Computed values

| compound | theory | result |
|---|---|---|
| tetragonal CsN3(101) covered by orthorhombic SrSn(010) | r2SCAN+rVV10 | closest atomic contact across the interface 2.66 Å; dipole potential step across the interface 0.922 eV |
| trigonal SiO2(01-11) covered by face-centered cubic Au(110) | r2SCAN+rVV10 | closest atomic contact across the interface 2.12 Å |
| t-HfO2(100) covered by WC-type ZrTe(10-11) | r2SCAN+rVV10 | closest atomic contact across the interface 2.02 Å; dipole potential step across the interface 0.92 eV |
| Pnnm PtGe2(010) on R-3m CuCrO2(1-102) | r2SCAN+rVV10 | closest atomic contact across the interface 1.91 Å; dipole potential step across the interface 0.58 eV |
| P63/mmc Dy(10-10) on Amm2 KNbO3(100) | r2SCAN+rVV10 | closest atomic contact across the interface 2.12 Å; dipole potential step across the interface 1.22 eV |
| P-3m1 Ti2O(0001) on R-3m YOF(0001) | r2SCAN+rVV10 | closest atomic contact across the interface 2.10 Å; dipole potential step across the interface 2.33 eV |
| tetragonal AlGaAs2(001) [zincblende (100)] covered by chalcopyrite MgGeAs2(100), lattice match 3 | r2SCAN+rVV10 | minimum atom–atom separation across the interface 2.44 Å |
| Pnma TiB(210) on P63mc CdSe(10-10) | r2SCAN+rVV10 | closest atomic contact across the interface 2.08 Å; dipole potential step across the interface -0.07 eV |
| cubic Si(100) covered by tetragonal PrOBr(001) | r2SCAN+rVV10 | closest atomic contact across the interface 2.54 Å; dipole potential step across the interface -0.442 eV |
| Fm-3m Ac(110) on I-42d MgSiAs2(101) | r2SCAN+rVV10 | closest atomic contact across the interface 3.06 Å; dipole potential step across the interface -0.98 eV |
| Cmcm ZrSi2(021) on P-3m1 La2O2S(0001) | r2SCAN+rVV10 | closest atomic contact across the interface 1.75 Å; dipole potential step across the interface 2.07 eV |
| P63/mmc Hf2S(0001) on Ia-3 Dy2O3(110) | r2SCAN+rVV10 | closest atomic contact across the interface 2.03 Å; dipole potential step across the interface 3.12 eV |
| Fm-3m Ir(100) on Imma Zn2SnO4(001) [spinel (100)] | r2SCAN+rVV10 | closest atomic contact across the interface 2.14 Å |
| cubic Bi4Si3O12(100) covered by C49 ZrSi2(010) | r2SCAN+rVV10 | closest atomic contact across the interface 2.01 Å; dipole potential step across the interface -0.44 eV |
| tetragonal MgSiAs2(101) covered by tetragonal AgAlSe2(101), lattice match 2 | r2SCAN+rVV10 | minimum atom–atom separation across the interface 2.51 Å |
| Fm-3m TaC(100) on F-43m ZnS(110) | r2SCAN+rVV10 | closest atomic contact across the interface 2.26 Å; dipole potential step across the interface -1.08 eV |